Simulation summary

When TiNi2Pt [P4/mmm] is calculated with PBEsol+DMFT, the electronic heat capacity coefficient is 2.416 mJ/(mol K²).

We ran PBEsol+DMFT on FeNi2Te4 [C2/m] and found that its electronic heat capacity coefficient is 20.090 mJ/(mol K²).

We ran PBEsol+DMFT on SrTiPt2Al [I-4m2] and found that its electronic heat capacity coefficient is 15.525 mJ/(mol K²).

We ran PBEsol+DMFT on Ti2GaC [R-3m] and found that its electronic heat capacity coefficient is 3.528 mJ/(mol K²).